Simulation summary

Cu8Pt2Rh in C2/m by r2SCAN → plasma energy ħω_p 4.15 eV, RMS Fermi velocity 4.93 ×10⁵ m/s, product of resistivity and mean free path 15.6 ×10⁻¹⁶ Ω m², plasma frequency along the direction where it is lowest 3.57 eV, maximum plasma energy ħω_p 4.77 eV, ρ_0λ along the best axis 12.2 ×10⁻¹⁶ Ω m²
Ga5La4Pd2 in P2/m by r2SCAN → plasma energy ħω_p 3.41 eV, RMS Fermi velocity 4.04 ×10⁵ m/s, product of resistivity and mean free path 18.1 ×10⁻¹⁶ Ω m², plasma frequency along the direction where it is lowest 2.45 eV, maximum plasma energy ħω_p 4.47 eV, ρ_0λ along the best axis 11.2 ×10⁻¹⁶ Ω m²
Br5PuY in P21/m by r2SCAN+rVV10 → plasma energy ħω_p 0.36 eV, RMS Fermi velocity 1.23 ×10⁵ m/s, product of resistivity and mean free path 524 ×10⁻¹⁶ Ω m², plasma frequency along the direction where it is lowest 0.10 eV, maximum plasma energy ħω_p 0.59 eV, ρ_0λ along the best axis 197 ×10⁻¹⁶ Ω m²
Pt4Si3TiY2 in P-4m2 by r2SCAN → plasma energy ħω_p 2.62 eV, RMS Fermi velocity 2.55 ×10⁵ m/s, product of resistivity and mean free path 20.6 ×10⁻¹⁶ Ω m², plasma frequency along the direction where it is lowest 1.65 eV, maximum plasma energy ħω_p 2.99 eV, ρ_0λ along the best axis 15.7 ×10⁻¹⁶ Ω m²
Ti2NbAs2 in P4/mbm by r2SCAN → plasma energy ħω_p 3.58 eV, RMS Fermi velocity 3.71 ×10⁵ m/s, product of resistivity and mean free path 15.7 ×10⁻¹⁶ Ω m², plasma frequency along the direction where it is lowest 2.82 eV, maximum plasma energy ħω_p 3.91 eV, ρ_0λ along the best axis 14.0 ×10⁻¹⁶ Ω m²
Co2P2Sc in I4/mmm by r2SCAN → plasma energy ħω_p 3.13 eV, RMS Fermi velocity 3.85 ×10⁵ m/s, product of resistivity and mean free path 20.8 ×10⁻¹⁶ Ω m², plasma frequency along the direction where it is lowest 3.00 eV, maximum plasma energy ħω_p 3.39 eV, ρ_0λ along the best axis 19.7 ×10⁻¹⁶ Ω m²
Rb3Sn4Zn in Pmmn by r2SCAN → plasma energy ħω_p 2.22 eV, RMS Fermi velocity 4.55 ×10⁵ m/s, product of resistivity and mean free path 47.7 ×10⁻¹⁶ Ω m², plasma frequency along the direction where it is lowest 0.72 eV, maximum plasma energy ħω_p 3.02 eV, ρ_0λ along the best axis 23.5 ×10⁻¹⁶ Ω m²
YTi5 in P-62m by r2SCAN → plasma energy ħω_p 2.09 eV, RMS Fermi velocity 1.93 ×10⁵ m/s, product of resistivity and mean free path 22.8 ×10⁻¹⁶ Ω m², plasma frequency along the direction where it is lowest 2.06 eV, maximum plasma energy ħω_p 2.13 eV, ρ_0λ along the best axis 20.4 ×10⁻¹⁶ Ω m²
Co2Fe3 in I4/mmm by r2SCAN → plasma energy ħω_p 6.52 eV, RMS Fermi velocity 7.60 ×10⁵ m/s, product of resistivity and mean free path 10.6 ×10⁻¹⁶ Ω m², plasma frequency along the direction where it is lowest 6.51 eV, maximum plasma energy ħω_p 6.55 eV, ρ_0λ along the best axis 10.1 ×10⁻¹⁶ Ω m²
Au3Ca2MgZn4 in P-4m2 by r2SCAN → plasma energy ħω_p 5.49 eV, RMS Fermi velocity 7.28 ×10⁵ m/s, product of resistivity and mean free path 12.7 ×10⁻¹⁶ Ω m², plasma frequency along the direction where it is lowest 4.39 eV, maximum plasma energy ħω_p 5.97 eV, ρ_0λ along the best axis 10.7 ×10⁻¹⁶ Ω m²
Y3Se in R-3m by r2SCAN+rVV10 → plasma energy ħω_p 2.00 eV, RMS Fermi velocity 2.51 ×10⁵ m/s, product of resistivity and mean free path 33.6 ×10⁻¹⁶ Ω m², plasma frequency along the direction where it is lowest 1.42 eV, maximum plasma energy ħω_p 2.24 eV, ρ_0λ along the best axis 27.4 ×10⁻¹⁶ Ω m²
AuCu3 in Pmmn by r2SCAN → plasma energy ħω_p 7.81 eV, RMS Fermi velocity 10.1 ×10⁵ m/s, product of resistivity and mean free path 8.48 ×10⁻¹⁶ Ω m², plasma frequency along the direction where it is lowest 7.12 eV, maximum plasma energy ħω_p 8.27 eV, ρ_0λ along the best axis 7.96 ×10⁻¹⁶ Ω m²